crystal  symmetry  case  method  result
phosphorene/MoTeSe vdW heterojunction  -  -  HSE06 with r²SCAN's spin-orbit shift  calculated band gap of MoTeSe 1.59 eV; calculated band gap of phosphorene 1.55 eV
TaPdNiTe3  -  neutral V_Ta center in a sheet, supercell size: 36 atoms  HSE06  workfunction 4.82 eV
SrCdH2O2F2  Pm, #6  in the unit cell of CaCdH2O2F2  r2SCAN  ⟨d_NN⟩ 1.473 angstrom; average distance from the Sr site to its 6 nearest neighbors 2.394 angstrom
Ti2TaNbC4  P4mm, #99  -  PBEsol  c33 650.8 GPa; c44 185.8 GPa; polycrystalline Poisson's ratio ν (Hill average) 0.208; isotropic aggregate V_P 8.433 km s⁻¹; transverse elastic wave velocity in the polycrystal 5.119 km s⁻¹; Debye temperature from elastic constants 769.2 K
double perovskite Bi2MnNiO6  P2_1/c, #14  -  PBEsol+DMFT  maximum long-time d-shell magnetic moment in the paramagnetic phase 2.959 μ_B; largest instantaneous d-shell moment m_inst 3.143 μ_B
Ag4SiTe5  I4, #79  -  r²SCAN+rVV10  imaginary part of the interband dielectric function at 3 eV 10; imaginary part of the interband dielectric function at 5 eV 6.7
Ca2Hf3O8  C2/m, #12  evaluated at temperature T = 600 K  r2SCAN  force from third-order IFCs as % of that from second-order IFCs at classical thermal displacements 21; percent of heat-carrying phonon scattering due to four-phonon processes 7; percentage of κ_lat carried by phonon coherences 13
NaZnAsSe3  P2_1/m, #11  -  r²SCAN+rVV10  ΔE_f -0.63 eV/atom
Ti2GeO5  Imma, #74  -  r²SCAN+U+rVV10  density 4.35 g cm⁻³; energy relative to the most stable decomposition products 45 meV atom⁻¹; total density of states (TDOS) at E_F 0.02 per eV per atom
Pd2Cu3Zn4  C2/m, #12  -  r2SCAN  Pd 4d partial density of states at the Fermi level per eV per Pd atom 0.15; Cu 3d partial density of states at the Fermi level per eV per Cu atom 0.072; Zn 3d partial density of states at the Fermi level per eV per Zn atom 0.007
Pnma CoB (210)/P6_422 TaSi2 (10-10) interface  -  -  r²SCAN+rVV10  interface separation energy 3.61 J m-2; shortest film–substrate distance 2.02 angstrom; Φ(CoB) − Φ(TaSi2) 1.54 eV
SrGdCuSe3  Pnma, #62  -  r²SCAN+rVV10 and PBEsol  static dielectric constant 15.5